Simulation summary

Formula; Space group; Functional; Result
Rb2NpF6; No. 63; r2SCAN; "electron density of states mass 30 m_e; effective density of conduction states at 300 K 4.1e+21 per cm³; distance to the next conduction band of its spin 0.07 eV; hole density of states mass 25 m_e; effective density of valence states at 300 K 3.2e+21 per cm³; distance to the next valence band of its spin 0.19 eV"
Ca3Fe2O5Cl2; I4/mmm; r2SCAN+U+rVV10; "electron density of states mass 30 m_e; effective density of conduction states at 300 K 4.1e+21 per cm³; distance to the next conduction band of its spin 0.00 eV; hole mass 1.1 m_e; hole density of states mass 4.1 m_e; effective density of valence states at 300 K 2.1e+20 per cm³"
MgSn3Cl8; No. 21; r2SCAN+rVV10; "electron density of states mass 0.70 m_e; effective density of conduction states at 300 K 1.5e+19 per cm³; distance to the next conduction band 0.13 eV; hole mass 0.30 m_e; hole density of states mass 0.67 m_e; effective density of valence states at 300 K 1.4e+19 per cm³"
Cs2SnW3O12; No. 5; r2SCAN; "electron density of states mass 6.3 m_e; effective density of conduction states at 300 K 4e+20 per cm³; distance to the next conduction band 0.49 eV; hole mass 5.8 m_e; hole density of states mass 12 m_e; effective density of valence states at 300 K 1e+21 per cm³"
C8H10F3N3O4; No. 1; r2SCAN+rVV10; "electron density of states mass 11 m_e; effective density of conduction states at 300 K 9.2e+20 per cm³; distance to the next conduction band 0.15 eV; hole mass 9.1 m_e; hole density of states mass 8.1 m_e; effective density of valence states at 300 K 5.8e+20 per cm³"
ZnCo2Se4; No. 227; r2SCAN; "electron density of states mass 2.3 m_e; effective density of conduction states at 300 K 8.8e+19 per cm³; distance to the next conduction band 0.00 eV; hole mass 2.3 m_e; hole density of states mass 5.2 m_e; effective density of valence states at 300 K 3e+20 per cm³"
NaGa(SeO4)2; No. 12; r2SCAN; "electron density of states mass 0.55 m_e; effective density of conduction states at 300 K 1e+19 per cm³; distance to the next conduction band 1.47 eV; hole mass 2.3 m_e; hole density of states mass 3.2 m_e; effective density of valence states at 300 K 1.5e+20 per cm³"
BaEuAl4O8; No. 162; r2SCAN; "electron density of states mass 0.26 m_e; effective density of conduction states at 300 K 3.3e+18 per cm³; distance to the next conduction band of its spin 1.80 eV; distance to the conduction bottom of the other spin 0.15 eV; distance to the next valence band of its spin 0.00 eV"
Fe3OF5; No. 65; r2SCAN+U; "electron density of states mass 27 m_e; effective density of conduction states at 300 K 3.5e+21 per cm³; distance to the next conduction band of its spin 0.00 eV; hole density of states mass 23 m_e; effective density of valence states at 300 K 2.7e+21 per cm³; distance to the next valence band of its spin 0.22 eV"
Cs2KMn2Cl7; I4/mmm; r2SCAN+U+rVV10; "electron density of states mass 4.7 m_e; effective density of conduction states at 300 K 2.6e+20 per cm³; distance to the next conduction band of its spin 0.00 eV; hole mass 7.2 m_e; hole density of states mass 8.5 m_e; effective density of valence states at 300 K 6.2e+20 per cm³"
C10H13BrN2O4; P21; r2SCAN+rVV10; "electron density of states mass 7.8 m_e; effective density of conduction states at 300 K 5.5e+20 per cm³; distance to the next conduction band 0.00 eV; hole mass 6.2 m_e; hole density of states mass 5.0 m_e; effective density of valence states at 300 K 2.8e+20 per cm³"
C13H18N2O4S; No. 2; r2SCAN+rVV10; "electron density of states mass 11 m_e; effective density of conduction states at 300 K 9.3e+20 per cm³; distance to the next conduction band 0.00 eV; hole mass 20 m_e; hole density of states mass 14 m_e; effective density of valence states at 300 K 1.3e+21 per cm³"
Cs2SrPbBr6; P4/mmm; r2SCAN+rVV10; "electron density of states mass 1.4 m_e; effective density of conduction states at 300 K 4.2e+19 per cm³; distance to the next conduction band 0.00 eV; hole mass 0.28 m_e; hole density of states mass 0.38 m_e; effective density of valence states at 300 K 5.8e+18 per cm³"
LiNpSbS4; No. 74; r2SCAN+rVV10; "electron density of states mass 8.5 m_e; effective density of conduction states at 300 K 6.3e+20 per cm³; distance to the next conduction band of its spin 0.00 eV; hole mass 0.61 m_e; hole density of states mass 0.62 m_e; effective density of valence states at 300 K 1.2e+19 per cm³"
C7H8IN; No. 19; r2SCAN+rVV10; "electron density of states mass 10 m_e; effective density of conduction states at 300 K 8.4e+20 per cm³; distance to the next conduction band 0.00 eV; hole mass 2.8 m_e; hole density of states mass 2.7 m_e; effective density of valence states at 300 K 1.1e+20 per cm³"
C17H17N3O; P21; r2SCAN+rVV10; "electron density of states mass 26 m_e; effective density of conduction states at 300 K 3.4e+21 per cm³; distance to the next conduction band 0.00 eV; hole mass 8.2 m_e; hole density of states mass 11 m_e; effective density of valence states at 300 K 9.5e+20 per cm³"
C14H15NO2S2; No. 4; r2SCAN+rVV10; "electron density of states mass 14 m_e; effective density of conduction states at 300 K 1.4e+21 per cm³; distance to the next conduction band 0.00 eV; hole mass 20 m_e; hole density of states mass 11 m_e; effective density of valence states at 300 K 9e+20 per cm³"
BaZrGe2O7; C2; r2SCAN; "electron density of states mass 0.51 m_e; effective density of conduction states at 300 K 9.2e+18 per cm³; distance to the next conduction band 0.75 eV; hole mass 2.7 m_e; hole density of states mass 4.5 m_e; effective density of valence states at 300 K 2.4e+20 per cm³"
BaAlBO4; Cm; r2SCAN; "electron density of states mass 0.52 m_e; effective density of conduction states at 300 K 9.3e+18 per cm³; distance to the next conduction band 2.68 eV; hole mass 2.1 m_e; hole density of states mass 5.2 m_e; effective density of valence states at 300 K 3e+20 per cm³"
CaCdP2O7; No. 2; r2SCAN; "electron density of states mass 0.53 m_e; effective density of conduction states at 300 K 9.6e+18 per cm³; distance to the next conduction band 2.05 eV; hole mass 4.8 m_e; hole density of states mass 4.8 m_e; effective density of valence states at 300 K 2.7e+20 per cm³"
U2AmO6; No. 3; r2SCAN+U; "electron density of states mass 5.3 m_e; effective density of conduction states at 300 K 3.1e+20 per cm³; distance to the next conduction band of its spin 0.00 eV; distance to the conduction bottom of the other spin 0.77 eV; hole mass 4.6 m_e; hole density of states mass 2.5 m_e"
CuAlCl4; P-42c; r2SCAN; "electron density of states mass 0.42 m_e; effective density of conduction states at 300 K 6.8e+18 per cm³; distance to the next conduction band 1.32 eV; hole mass 11 m_e; hole density of states mass 7.2 m_e; effective density of valence states at 300 K 4.9e+20 per cm³"
GaV4Te4Se4; No. 216; r2SCAN; "electron density of states mass 2.2 m_e; effective density of conduction states at 300 K 8.1e+19 per cm³; distance to the next conduction band of its spin 0.00 eV; distance to the conduction bottom of the other spin 0.10 eV; hole mass 2.3 m_e; hole density of states mass 3.9 m_e"
tetragonal NaBH4; No. 137; r2SCAN; "electron density of states mass 0.92 m_e; effective density of conduction states at 300 K 2.2e+19 per cm³; distance to the next conduction band 0.63 eV; hole mass 2.5 m_e; hole density of states mass 3.9 m_e; effective density of valence states at 300 K 1.9e+20 per cm³"
LiAgPuF6; P-31c; r2SCAN; "electron density of states mass 19 m_e; effective density of conduction states at 300 K 2.2e+21 per cm³; distance to the next conduction band of its spin 0.00 eV; distance to the conduction bottom of the other spin 0.99 eV; hole mass 15 m_e; hole density of states mass 11 m_e"
TaMnFeSi; No. 216; r2SCAN; "electron density of states mass 0.66 m_e; effective density of conduction states at 300 K 1.4e+19 per cm³; distance to the next conduction band 0.42 eV; hole mass 0.84 m_e; hole density of states mass 1.7 m_e; effective density of valence states at 300 K 5.5e+19 per cm³"
K2AgAlH6; No. 139; r2SCAN; "electron density of states mass 1.9 m_e; effective density of conduction states at 300 K 6.7e+19 per cm³; distance to the next conduction band 2.93 eV; hole mass 0.41 m_e; hole density of states mass 0.84 m_e; effective density of valence states at 300 K 1.9e+19 per cm³"
PdC10N2H10Cl4; No. 12; r2SCAN+rVV10; "electron density of states mass 5.2 m_e; effective density of conduction states at 300 K 3e+20 per cm³; distance to the next conduction band 0.68 eV; hole mass 18 m_e; hole density of states mass 22 m_e; effective density of valence states at 300 K 2.6e+21 per cm³"
Ba2SeS; No. 160; r2SCAN+rVV10; "electron density of states mass 1.3 m_e; effective density of conduction states at 300 K 3.7e+19 per cm³; distance to the next conduction band 1.84 eV; hole mass 0.75 m_e; hole density of states mass 0.90 m_e; effective density of valence states at 300 K 2.2e+19 per cm³"
Rb2Ag2PuTe4; No. 12; r2SCAN+rVV10; "electron density of states mass 5.6 m_e; effective density of conduction states at 300 K 3.3e+20 per cm³; distance to the next conduction band of its spin 0.00 eV; hole mass 1.1 m_e; hole density of states mass 1.9 m_e; effective density of valence states at 300 K 6.7e+19 per cm³"
Ac2PuO6; No. 58; r2SCAN; "electron density of states mass 6.2 m_e; effective density of conduction states at 300 K 3.9e+20 per cm³; distance to the next conduction band of its spin 0.00 eV; distance to the conduction bottom of the other spin 0.68 eV; hole mass 5.8 m_e; hole density of states mass 6.4 m_e"
YNbIr2Sb2; No. 31; r2SCAN; "electron density of states mass 1.2 m_e; effective density of conduction states at 300 K 3.5e+19 per cm³; distance to the next conduction band 0.00 eV; hole mass 0.73 m_e; hole density of states mass 1.6 m_e; effective density of valence states at 300 K 5.1e+19 per cm³"